Computed values

| Compound | Symmetry | Method | Result |
|---|---|---|---|
| Ga2InTe4 | P-42m | r²SCAN+rVV10 | magnitude of the Ga quadrupole coupling constant 3.22 MHz; highest Ga NQR frequency 1.65 MHz; principal EFG component Vzz at the Te site -26.7 ×10²¹ V/m²; Te-site field-gradient asymmetry parameter 0.50 |
| MnMgLi2F6 | R3 | r²SCAN+U | magnitude of the Mn quadrupole coupling constant 8.86 MHz; highest Mn NQR frequency 2.66 MHz |
| strontium scandate | Cmcm | r²SCAN | magnitude of the Sc quadrupole coupling constant 20.1 MHz; highest Sc NQR frequency 4.07 MHz |
| BaMnFeF7 | P21/c | r²SCAN+U | magnitude of the Mn quadrupole coupling constant 10.3 MHz; highest Mn NQR frequency 2.83 MHz; principal EFG component Vzz at the Fe site -2.02 ×10²¹ V/m²; Fe-site field-gradient asymmetry parameter 0.28 |
| Co4ZrB4 | P4_2/n | r²SCAN | magnitude of the Co quadrupole coupling constant 23.0 MHz; highest Co NQR frequency 4.76 MHz; principal EFG component Vzz at the B site -0.72 ×10²¹ V/m²; B-site field-gradient asymmetry parameter 0.70; magnitude of the B quadrupole coupling constant 0.706 MHz; highest B NQR frequency 0.381 MHz |
| GaAgRhLa2 | P2_1/m | r²SCAN | magnitude of the Ga quadrupole coupling constant 33.4 MHz; highest Ga NQR frequency 17.6 MHz |
| C10H12CuN8S2 | P2_1/c | r²SCAN+rVV10 | magnitude of the S quadrupole coupling constant 33.9 MHz; highest S NQR frequency 17.0 MHz |
| CrMnSr2N4 | Pmmn | r²SCAN | magnitude of the Mn quadrupole coupling constant 25.8 MHz; highest Mn NQR frequency 7.73 MHz; principal EFG component Vzz at the Cr site -3.72 ×10²¹ V/m²; Cr-site field-gradient asymmetry parameter 0.13; magnitude of the Cr quadrupole coupling constant 13.5 MHz; highest Cr NQR frequency 6.77 MHz |
| Al2Pd9Cr | P4/mmm | r²SCAN | magnitude of the Al quadrupole coupling constant 0.262 MHz; highest Al NQR frequency 0.079 MHz |
| NiFeMn2N | P4/mmm | r²SCAN | magnitude of the N quadrupole coupling constant 0.096 MHz; highest N NQR frequency 0.072 MHz |
| SnLi2K2Te4 | Fmm2 | r²SCAN+rVV10 | magnitude of the Li quadrupole coupling constant 0.036 MHz; highest Li NQR frequency 0.020 MHz; principal EFG component Vzz at the Sn site -1.85 ×10²¹ V/m²; Sn-site field-gradient asymmetry parameter 0.05 |
| Pt6Co2V | Fmmm | r²SCAN | magnitude of the Co quadrupole coupling constant 45.2 MHz; highest Co NQR frequency 9.69 MHz |
| CrCu2Rb2Te4 | C2/m | r²SCAN+rVV10 | magnitude of the Cu quadrupole coupling constant 13.6 MHz; highest Cu NQR frequency 7.72 MHz; principal EFG component Vzz at the Cr site 1.28 ×10²¹ V/m²; Cr-site field-gradient asymmetry parameter 0.34; magnitude of the Cr quadrupole coupling constant 4.65 MHz; highest Cr NQR frequency 2.37 MHz |
| Mn6Ge2N | P-4m2 | r²SCAN | magnitude of the N quadrupole coupling constant 0.205 MHz; highest N NQR frequency 0.154 MHz |
| TiNbAs | Pnma | r²SCAN | magnitude of the Nb quadrupole coupling constant 36.4 MHz; highest Nb NQR frequency 5.81 MHz; principal EFG component Vzz at the As site 6.74 ×10²¹ V/m²; As-site field-gradient asymmetry parameter 0.37; magnitude of the As quadrupole coupling constant 50.7 MHz; highest As NQR frequency 25.9 MHz |
| ZnPtSrSi2 | I-4m2 | r²SCAN | magnitude of the Zn quadrupole coupling constant 5.16 MHz; highest Zn NQR frequency 1.55 MHz; principal EFG component Vzz at the Si site 1.07 ×10²¹ V/m² |
| Pd2Sc2Ge | C2/c | r²SCAN | magnitude of the Pd quadrupole coupling constant 200 MHz; highest Pd NQR frequency 56.6 MHz; principal EFG component Vzz at the Ge site -2.89 ×10²¹ V/m²; Ge-site field-gradient asymmetry parameter 0.48; magnitude of the Ge quadrupole coupling constant 13.7 MHz; highest Ge NQR frequency 2.24 MHz |
| ZnIr2Zr2 | Immm | r²SCAN | magnitude of the Zn quadrupole coupling constant 33.5 MHz; highest Zn NQR frequency 9.36 MHz |
| RbKTiO3 | P21/m | r²SCAN | magnitude of the K quadrupole coupling constant 3.61 MHz; highest K NQR frequency 1.85 MHz; principal EFG component Vzz at the Ti site 1.93 ×10²¹ V/m²; Ti-site field-gradient asymmetry parameter 0.68; magnitude of the Ti quadrupole coupling constant 11.5 MHz; highest Ti NQR frequency 2.34 MHz |
| AlNiBa | P2_13 | r²SCAN | magnitude of the Ni quadrupole coupling constant 15.7 MHz; highest Ni NQR frequency 7.84 MHz; principal EFG component Vzz at the Al site 3.40 ×10²¹ V/m²; Al-site field-gradient asymmetry parameter 0.00; magnitude of the Al quadrupole coupling constant 12.1 MHz; highest Al NQR frequency 3.62 MHz |
| CuCo3Mg2 | R-3m | r²SCAN | magnitude of the Co quadrupole coupling constant 40.2 MHz; highest Co NQR frequency 8.05 MHz; principal EFG component Vzz at the Cu site -7.06 ×10²¹ V/m²; Cu-site field-gradient asymmetry parameter 0.00; magnitude of the Cu quadrupole coupling constant 37.5 MHz; highest Cu NQR frequency 18.8 MHz |
| Ga2Ir4SrGe4 | I-42m | r²SCAN | magnitude of the Ga quadrupole coupling constant 48.8 MHz; highest Ga NQR frequency 26.3 MHz; principal EFG component Vzz at the Ge site -18.7 ×10²¹ V/m²; Ge-site field-gradient asymmetry parameter 0.16; magnitude of the Ge quadrupole coupling constant 88.8 MHz; highest Ge NQR frequency 14.8 MHz |
| InZn3Au4Ca2 | P-4m2 | r²SCAN | magnitude of the In quadrupole coupling constant 137 MHz; highest In NQR frequency 22.8 MHz |
| NiCoScB2 | I-4m2 | r²SCAN | magnitude of the Co quadrupole coupling constant 12.5 MHz; highest Co NQR frequency 2.68 MHz; principal EFG component Vzz at the Ni site 0.66 ×10²¹ V/m²; Ni-site field-gradient asymmetry parameter 0.00; magnitude of the Ni quadrupole coupling constant 2.59 MHz; highest Ni NQR frequency 1.29 MHz |
| AgCuSc2 | P4/mmm | r²SCAN | magnitude of the Cu quadrupole coupling constant 1.53 MHz; highest Cu NQR frequency 0.765 MHz; principal EFG component Vzz at the Ag site 0.64 ×10²¹ V/m²; Ag-site field-gradient asymmetry parameter 0.00 |
| BiRb2Cs4As | P-6m2 | r²SCAN+rVV10 | magnitude of the As quadrupole coupling constant 10.2 MHz; highest As NQR frequency 5.11 MHz |
| In2SrSe2S2 | Cccm | r²SCAN+rVV10 | magnitude of the S quadrupole coupling constant 15.5 MHz; highest S NQR frequency 8.27 MHz |
| LiSrB3S6 | Cc | r²SCAN | magnitude of the Sr quadrupole coupling constant 19.1 MHz; highest Sr NQR frequency 3.06 MHz |
| Ni14MnCr | P4/mmm | r²SCAN | magnitude of the Mn quadrupole coupling constant 3.53 MHz; highest Mn NQR frequency 1.06 MHz |
| SnNi3Se2S2 | C2 | r²SCAN | magnitude of the S quadrupole coupling constant 15.3 MHz; highest S NQR frequency 7.70 MHz |
| Al2GeO5 | Cmcm | r²SCAN | magnitude of the Ge quadrupole coupling constant 24.7 MHz; highest Ge NQR frequency 4.05 MHz |
| VLa2N3 | Immm | r²SCAN | magnitude of the V quadrupole coupling constant 14.9 MHz; highest V NQR frequency 3.19 MHz |